r2SCAN+U gives Fe(H2PO4)3 (R-3c) an iron electric field gradient (V_zz) of -1.26 ×10²¹ V/m², an iron electric field gradient (EFG) asymmetry parameter of 0.00, a hydrogen electric field gradient (V_zz) of 3.89 ×10²¹ V/m², a hydrogen electric field gradient (EFG) asymmetry parameter of 0.08, a magnitude of the H quadrupole coupling constant of 0.269 MHz and a highest zero-field quadrupole resonance frequency of the H nuclei of 0.207 MHz.
r²SCAN gives InGaSbAs (Pmc21) (remark: metallic, and in good metals electrons carry most of the heat; the lattice part leaves out scattering by electrons, so may be too high) a frequency of the lowest Γ-point optical mode (negative values denote imaginary frequencies) of 35.09 cm⁻¹, an average lattice thermal conductivity at 300 K of 12.78 W/mK and an orientation-averaged phonon thermal conductivity at 300 K for isotopically pure material of 12.87 W/mK.
PBEsol predicts that N4TaV2Zr (Pmm2, #25) has a bulk modulus of 311 GPa.
r²SCAN gives Ca2O6RuY (P21/c, #14) a mean Bader atomic volume of calcium of 11.8 Å^3, a mean Bader atomic volume of yttrium of 12.0 Å^3, a mean Bader atomic volume of ruthenium of 9.8 Å^3 and a mean Bader atomic volume of oxygen of 13.6 Å^3.
r2SCAN+rVV10 gives Cl8H2PuSr (C2/m, #12) a magnitude of the H quadrupole coupling constant of 0.115 MHz and a highest zero-field quadrupole resonance frequency of the H nuclei of 0.087 MHz.
HSE06 gives Cd4ZnSTe4 (R3m) (-0.5% biaxial strain in the (11-20) plane) a V/N of 31.8 Å3/atom.
r²SCAN gives Sr3(Se2O5)(SeO3)Cl2 (Pnma) an effective electron mass in the b direction of 2.9 m_e and an electron effective mass along [100] of 5.7 m_e.
r2SCAN+D3(BJ)-ATM gives B2GaRh2 (I4/mmm, #139) a N(E) within ~0.2 eV of E_F of 0.304 states/eV per atom, an intraband plasma frequency ω_p (isotropic average) of 4.357 eV, a basal-plane Drude plasma energy ħω_p of 4.983 eV, a Drude plasma energy ħω_p along the c axis of 2.698 eV, a direction-averaged ρλ of 13.27 10⁻¹⁶ Ω m² and a bulk resistivity × MFP, basal plane of 10.02 10⁻¹⁶ Ω m².